Computed values

We ran r2SCAN+rVV10 on BaTiTe3 (C2221) and found that its interband ε2 at 3 eV is 9.3 and its interband ε2 at 5 eV is 7.8.

We ran HSE06 on Sr3HgHf2Zr2O12 (P1) (temperature: 300) and found that its HSE06 lattice thermal conductivity κ_lat in the c direction at room temperature from the phonon Boltzmann equation is 2.10 W/(m·K).

We ran r2SCAN on tetragonal Mg₄In₄Sn (I4/mmm) and found that its avg. Bader charge (Mg) is 1.35 e, its avg. Bader charge (In) is -0.96 e and its avg. Bader charge (Sn) is -1.55 e.

When monoclinic Na₃Ca₂RhO₆ (C2/m) is calculated with r2SCAN, the avg. Bader charge (Na) is 0.86 e, the avg. Bader charge (Ca) is 1.53 e, the avg. Bader charge (Rh) is 1.75 e and the avg. Bader charge (O) is -1.23 e.

When triclinic Cr₇(PO₄)₆ (P-1) is calculated with r2SCAN+U, the E above hull is 9 meV/atom and the crystal density is 3.83 g/cm^3.

We ran band alignment (HSE06, as a correction to r2SCAN+rVV10) on the (0001) surface of ilmenite-type ZnGeO3 (R-3) (against: InP) and found that its HSE06 CBO vs. InP at the lowest-energy facet is 1.07 eV, its VBO for holes coming from InP (HSE06, most stable face) is 1.94 eV and its barrier height min(Φe, Φh) from InP at the HSE06 level is 1.07 eV.

We ran r2SCAN shifted to the HSE06 gap on orthorhombic Ca₂AgBiS₄ (Fmm2) and found that its theoretical absorption edge offset above Eg is 0.13 eV, its direct absorption onset at α = 10 μm⁻¹ is 2.10 eV, its optical absorption coefficient for vertical transitions at a wavelength of 589 nm is 10 per μm and its ideal solar cell efficiency for a 0.5 μm thick absorber with direct absorption only is 28.9 %.

When L12 Fe₃Ge (-1.6% biaxial strain parallel to (001)) is calculated with HSE06, the net spin moment is 2.14 Bohr magnetons per atom. Measurements on unstrained Fe3Ge (cubic L1_2 (ε1), Pm-3m) find a saturation moment per atom of 1.65 μB (0 K).